Simulation summary

| Formula | Space group | Theory | E_form [eV per atom] |
|---|---|---|---|
| ThNi2Si2 | I4/mmm | r²SCAN | -0.86 |
| LaAgIn2 | R3m | MS0 | -0.42 |